Y2Ir5Ga4 intermetallic (Fmmm); DFT-r2SCAN; Y 4d contribution to N(EF) in states per eV per Y atom 0.49; Ir 5d contribution to N(EF) in states per eV per Ir atom 0.56; Ga 4s contribution to N(EF) in states per eV per Ga atom 0.036; Ga 4p contribution to N(EF) in states per eV per Ga atom 0.28
MoO3 (molybdic oxide) (Pc); r²SCAN and r²SCAN+rVV10 (remark: signs depend on the cell's orientation); r31 -1.65 pm/V; r23 -0.82 pm/V; r51 0.19 pm/V; r21 -0.03 pm/V
ScHfZr4 intermetallic (Immm); DFT-r2SCAN (remark: metallic, and in good metals electrons carry most of the heat); ratio of bulk to shear moduli (K/G) 1.55; longitudinal speed of sound 4.96 km s⁻¹; transverse acoustic velocity 2.92 km s⁻¹; mean acoustic wave velocity 3.24 km s⁻¹; TD 340 K; minimum lattice thermal conductivity 0.75 W/(m K)
cesium lithium osmium chloride (CsLiOsCl6) (P312); r²SCAN+rVV10; electron effective mass 6.90 m_e
InSe on In2Se3-down; HSE06 with r²SCAN's spin-orbit shift; calculated band gap Eg of In2Se3-down 1.50 eV; calculated band gap Eg of InSe 2.39 eV
Ba2ZnHgO4 (P2/m); DFT-PBEsol (remark: doubtful); directional harmonic mean hole mass ⟨1/mh*⟩⁻¹ 1.270 m_e
CaFeLaO6Ti (Pc), 600 K; r²SCAN+U; median free path of the heat carriers 14 nm; median vg of heat-carrying phonons 3.4 km s⁻¹; thermal-conductivity-weighted median phonon lifetime 3.9 ps
Bi3La8SbTe4 (R-3m); r²SCAN+rVV10; Te 5s contribution to N(EF) in states per eV per Te atom 0.004; Te 5p contribution to N(EF) in states per eV per Te atom 0.060
SrZrPd2 (P4/mmm), -0.5% biaxial strain in the (001) plane; rev-vdW-DF2; mean atomic volume 22.0 Å³ per atom
Y2NiRh2 (Immm); DFT-r2SCAN; interband contribution to ε2 at 3 eV 14; interband contribution to ε2 at 5 eV 6.9
Ag4P2S7 (C2/c), S vacancy, site 8f at 0.0 0.37 0.6, in the growth that favours it most; r²SCAN with HSE06 band edges (remark: further charges may be stable); defect formation energy with EF halfway between the VBM and CBM 1.00 eV
Ni4Rh4Ga intermetallic (I4/mmm); DFT-r2SCAN; net magnetic moment μ 0.48 μ_B/atom
cesium manganese phosphide (CsMnP) (P4/nmm); r²SCAN+rVV10; average on-site force constant of Cs 41 N/m; average on-site force constant of Mn 107 N/m; average on-site force constant of P 110 N/m
tungsten molybdenum selenide (W7MoSe16) (P-6m2), V_Mo defect, defect formation energy minimized over growth conditions; r²SCAN+rVV10 with HSE06 band edges; defect formation energy with EF halfway between the VBM and CBM 3.20 eV
barium bismuth antimonide (Ba8Bi3Sb2) (Cmmm); r²SCAN+rVV10; average net Bader charge per Ba atom 1.20 e; average net Bader charge per Bi atom -1.83 e; average net Bader charge per Sb atom -2.07 e
CrMn2O24P6V3 (P1); r²SCAN+U; stiffness matrix element C24 -2.9 GPa; stiffness matrix element C25 -0.1 GPa; stiffness matrix element C26 -13.7 GPa; stiffness matrix element C34 -5.4 GPa; stiffness matrix element C35 -12.7 GPa; stiffness matrix element C36 -1.9 GPa
Al6As4PSb (P3m1); rSCAN; mean atomic volume 23.5 Å³ per atom
Bi2BrO4Tb (P4/mmm), O_Br defect; DFT-HSE06 (remark: 4f levels left out); (+1/-1) charge transition level above the VBM 0.98 eV; (+1/-1) charge transition level below the CBM 1.30 eV
ruthenium aluminum phosphide (Ru2AlP) (Cmcm); DFT-r2SCAN; stiffness matrix element C44 131 GPa; stiffness matrix element C55 118 GPa; stiffness matrix element C66 -1.3 GPa
C2H5KN3O4PS (P-1), free holes; r²SCAN with spin–orbit coupling (remark: The holes are so heavy that they may hop rather than move in bands, which the calculation assumes); Seebeck coefficient α for a doping density of 1e+18/cm³ at 900 K 815 uV/K; Seebeck coefficient α for a doping density of 1e+19/cm³ at 900 K 616 uV/K; Seebeck coefficient α for a doping density of 1e+20/cm³ at 900 K 418 uV/K; Seebeck coefficient α for a doping density of 1e+21/cm³ at 900 K 216 uV/K
Y5Tl2Al2 (Cmce), partner: Mg(0001), face: (1 0 0); DFT-r2SCAN; r²SCAN adhesion energy per unit area on magnesium (0001) 1.41 J m-2
ScTaCo2Bi2 intermetallic (Pmn2_1), (100) surface plane, t_film = 6.4 Å; r²SCAN+rVV10; valence band maximum below the vacuum level 4.18 eV
potassium copper cadmium fluoride (K3CuCd2F9) (C2/m); DFT-r2SCAN; net magnetic moment μ 0.00 μ_B/atom
GeInO6Sb (P4_2nm); DFT-r2SCAN; high-frequency relative permittivity 4.19; ε_ionic 8.38; index of refraction (n) 2.05; n_max − n_min 0.078; reflectance R (hν < Eg) 0.118; electronic polarizability αe 12.4 Å³ per formula unit
(100) AsSbSnSr2 surface (P2_1/m), terminated by SnSb over Sr, from the bulk band edges; r²SCAN+rVV10; CBM depth below vacuum 3.47 eV
InAl4AsSb4 (R3m), +0.75% uniaxial strain along [11-20]; CHGNet 0.3.0 (machine-learned potential); mean atomic volume 29.5 Å³ per atom
GeMgRb2Te4 (I-42m); DFT-r2SCAN; volumetric mass density 4.501 g cm⁻³; mean NN distance 2.895 Å; lattice constant a 8.908 Å; cell length c 7.238 Å; mean distance between the rubidium site and the 10 closest atoms 3.765 Å
CoMnO7P2 (P1); r²SCAN+U; phonon contribution to the Helmholtz free energy (T = 50 K) 89 meV/atom; phonon contribution to the Helmholtz free energy (T = 100 K) 88 meV/atom; phonon contribution to the Helmholtz free energy (T = 200 K) 80 meV/atom; phonon contribution to the Helmholtz free energy (T = 298 K) 65 meV/atom; phonon contribution to the Helmholtz free energy (T = 600 K) -11 meV/atom; phonon contribution to the Helmholtz free energy (T = 1000 K) -163 meV/atom
BaCN2 (barium carbodiimide) (R-3m); evGW0@r²SCAN; calculated lowest direct bandgap 5.955 eV
hafnium niobium carbide (Hf5NbC6) (C2/m), (010) surface plane, terminated by Hf2C2 over HfNbC2; DFT-r2SCAN; displacement of surface carbon atoms away from the middle of the slab -0.08 Å; displacement of surface hafnium atoms away from the middle of the slab -0.14 Å
copper bismuth oxide (Cu7BiO12) (Im-3); BEEF-vdW; N(E) within ~0.4 eV of EF 0.465 states/eV per atom
barium nickel silicide (BaNi4Si12) (Im-3); DFT-r2SCAN; Ba 5d contribution to N(EF) in states per eV per Ba atom 0.32; Ni 3d contribution to N(EF) in states per eV per Ni atom 0.25; Si 3p contribution to N(EF) in states per eV per Si atom 0.35